Q: What does r²SCAN+rVV10 give for orthorhombic RbBaAs in #62?
A: The E_above_hull is 0.0 meV atom⁻¹, the cohesive energy E<sub>c</sub> is 3.03 eV per atom and the volumetric mass density is 4.32 g/cm3.

Q: What does DFT (r2SCAN) give for hexagonal WRu<sub>7</sub> in #187?
A: The shortest Ru–Ru bond length is 2.64 angstrom and the shortest W–Ru distance is 2.68 angstrom.

Q: What does DD-r²SCANH with spin-orbit coupling give for orthorhombic Hf<sub>3</sub>O<sub>3</sub>N<sub>2</sub> in #63?
A: The calculated E<sub>gap</sub> is 5.24 eV.

Task: estimate the r²SCAN + SOC result for rhombohedral diantimony triselenide in #167 (remark: The undoped crystal's own electrons and holes change the coefficient by 10 μV/K or more up to 10¹⁸ per cm³ at 300 K, up to 10¹⁹ at 600 K and up to 10²⁰ at 900 K, and the second set's often at heavier doping and lower temperature too. Those values, of which some even have their sign reversed, hang on the gap, and on giving electrons and holes the same relaxation time. r2SCAN usually makes a gap too narrow. HSE06 gives these bands a gap of 0.30 eV).
Answer: thermoelectric power of the undoped crystal parallel to the a axis at 300 K -23 μV K⁻¹, thermoelectric power of the undoped crystal parallel to the a axis at 600 K -14 μV K⁻¹, thermoelectric power of the undoped crystal parallel to the a axis at 900 K -9 μV K⁻¹, c-axis Seebeck coefficient α<sub>c</sub> (undoped, T = 300 K) -125 μV K⁻¹, c-axis Seebeck coefficient α<sub>c</sub> (undoped, T = 600 K) -132 μV K⁻¹ and c-axis Seebeck coefficient α<sub>c</sub> (undoped, T = 900 K) -123 μV K⁻¹

Task: estimate the r²SCAN+rVV10 with HSE06 band edges result for a Pt monovacancy in 1T-platinum disulphide (remark: further charges may be stable).
Answer: ε(+2/0) − E<sub>v</sub> 0.05 eV, E<sub>c</sub> − ε(+2/0) 1.18 eV, ε(0/-2) − E<sub>v</sub> 0.87 eV and E<sub>c</sub> − ε(0/-2) 0.35 eV

Q: What does r²SCAN+rVV10 give for CsGaHfCl6 in P-31c?
A: The cell volume per atom is 35.2 A^3/atom.

Task: estimate the r²SCAN+rVV10 result for P63/mmc Ta3AlC2(0001) on R-3c AlF3(0001).
Answer: shortest interatomic distance across the interface 1.79 angstrom and interfacial dipole energy -1.94 eV

Task: estimate the DFT (r2SCAN) result for orthorhombic ScNi<sub>2</sub>In in #51.
Answer: average QTAIM charge of Sc 1.53 e, average QTAIM charge of Ni -0.57 e and average QTAIM charge of In -0.39 e

Q: What does Boltzmann equation in r²SCAN+U give for perovskite-type copper(II) tantalate in #47 (temperature: 300) (remark: without scattering by spins)?
A: The average lattice thermal conductivity at 300 K (r2SCAN+U) is 9.29 W/m-K.

Task: estimate the DFT (r2SCAN) result for Rb2Pb2Ti2O7 in P-3m1.
Answer: conduction-band effective mass 0.75 m_0

Q: What does DFT (PBEsol) give for monoclinic K<sub>3</sub>In<sub>4</sub>Bi<sub>4</sub> in #12?
A: The intrinsic resistivity at 300 K is 191.2 micro-ohm cm.

Task: estimate the HSE06 + SOC result for hole carriers in orthorhombic As<sub>2</sub>SO<sub>6</sub> in #18.
Answer: thermoelectric power (TEP) at 600 K with doping of 1e+18 per cubic centimetre 657 μV K⁻¹, thermoelectric power (TEP) at 600 K with doping of 1e+19 per cubic centimetre 459 μV K⁻¹, thermoelectric power (TEP) at 600 K with doping of 1e+20 per cubic centimetre 266 μV K⁻¹ and thermoelectric power (TEP) at 600 K with doping of 1e+21 per cubic centimetre 107 μV K⁻¹

Q: What does DFT (PBEsol) give for the (100) surface of tetragonal Rb<sub>3</sub>AuI<sub>2</sub> in #139 (7.6 Å film)?
A: The surface energy σ is 0.18 J/m2.

Q: What does DFT (r2SCAN) give for tetragonal Sr<sub>2</sub>CuAgN in #123?
A: The ħω_p (intraband, unscreened) is 4.01 eV, the unscreened plasma energy (minimum over polarisation directions) is 3.30 eV, the lowest plasmon energy is 8.70 eV, the α<sub>s</sub> (opaque sample) is 56 %, the T<sub>lum</sub> (film thickness 10 nm) is 42 % and the spectral width of the hyperbolic regime is 0.00 eV.

Task: estimate the hybrid DFT (HSE06) result for monoclinic In<sub>5</sub>SnSe<sub>6</sub> in #8 (middle pair).
Answer: N(E) within ~0.4 eV of E<sub>F</sub> 0.057 states/eV per atom

Task: estimate the r²SCAN+U+rVV10 result for triclinic ZnCr<sub>2</sub>F<sub>12</sub> in #2.
Answer: rate of change of the band gap with pressure -24.8 meV/GPa, calculated slope of E<sub>g</sub> versus the natural logarithm of volume 0.67 eV, calculated direct-gap volume deformation potential a<sub>V</sub> 0.91 eV, fractional change in magnetic moment per fractional change in volume 0.00 and K 27.2 GPa

Q: What does DFT (r2SCAN) give for orthorhombic Hf<sub>2</sub>O in #58?
A: The CIE 1976 lightness is 72, the CIE a* is 1, the CIELAB b* is 4 and the C* (CIELAB color) is 4.

Q: What does r²SCAN with HSE06's shift give for amorphous Hf<sub>0.43</sub>Y<sub>0.36</sub>Al<sub>0.21</sub>O<sub>0.805</sub>N<sub>0.607</sub> (remark: a learned potential made the glass)?
A: The calculated band gap energy by the Tauc method is 3.533 eV and the refractive index at 633 nm is 2.272.

Task: estimate the PET-OMat-S (machine-learned potential) result for the (11-20) surface of rhombohedral AuCoO<sub>2</sub> in #166 (10.0 Å film).
Answer: surface energy σ 1.02 J/m2

Q: What does DFT (r2SCAN) give for the (100) surface of cubic MnCd in #221?
A: The surface energy σ is 1.20 J/m2.

Q: What does DFT (r2SCAN) give for C on O's site next to Ti on Zr's site in monoclinic ZrO2 in P21/c (remark: the host may rearrange around C_O–Ti_Zr(+6); C_O–Ti_Zr(+6) may not be converged)?
A: The metastable ε(+6/+5) − E<sub>v</sub> is 2.33 eV.

Task: estimate the DFT (r2SCAN) result for orthorhombic Sc<sub>3</sub>NiGe<sub>2</sub> in #62.
Answer: DOS at the Fermi level 0.51 per eV per atom

Task: estimate the r²SCAN+rVV10 with HSE06 band edges result for Be on B's site in Sn5(BF4)F9 in P21/c (in the growth that favours it most).
Answer: E<sub>form</sub> at the VBM (q = -1) 2.51 eV

Q: What does DFT (r2SCAN) give for hexagonal ScCu<sub>2</sub>In in #194?
A: The reflectivity for light of wavelength 450 nm is 50 %, the reflectivity for light of wavelength 550 nm is 51 %, the reflectivity for light of wavelength 633 nm is 51 % and the reflectivity for light of wavelength 650 nm is 52 %.

Q: What does DFT (r2SCAN) give for orthorhombic LaMg<sub>14</sub>Ni in #38?
A: The cell volume per atom is 22.9 A^3/atom.

Task: estimate the r²SCAN with HSE06 band edges result for a Li substitutional on Ge in monoclinic germylpotassium in #11.
Answer: ε(+1/-1) − E<sub>v</sub> 1.97 eV and E<sub>c</sub> − ε(+1/-1) 1.15 eV

Q: What does DFT (r2SCAN) give for orthorhombic Mn<sub>4</sub>Pd<sub>5</sub>Cu in #47?
A: The largest spin magnetic moment in an atom-centered sphere is 4.12 Bohr magnetons.

Task: estimate the r²SCAN+U result for orthorhombic iron orthotantalate in #33.
Answer: formation energy from the elements -2.58 eV per atom

Q: What does r²SCAN+U give for rhombohedral Rb<sub>3</sub>Tl<sub>3</sub>CoF<sub>8</sub> in #166?
A: The shortest Co–F distance is 2.09 angstrom, the shortest Rb–F distance is 2.73 angstrom and the shortest Tl–F distance is 2.73 angstrom.

Task: estimate the r²SCAN+U+rVV10 result for monoclinic V<sub>3</sub>TeI<sub>4</sub>Cl<sub>3</sub> in #8.
Answer: effective hole mass in the layer plane 2.5 m_0, valence band DOS mass 3.2 m_0, effective density of states in the valence band at 300 K 1.4e+20 per cm³, splitting between the top valence band and the next same-spin band 0.00 eV and energy offset to the valence-band maximum of the other spin channel 0.06 eV

Task: estimate the HSE06, on the structure from r²SCAN, of the electrons alone, at long wavelengths result for tetragonal FeVSbO<sub>6</sub> in #102.
Answer: refractive index n 2.334 and Δn 0.115

Task: estimate the hybrid DFT (HSE06) result for inverse perovskite rubidium auride oxide.
Answer: calculated E<sub>g</sub> (direct) 1.12 eV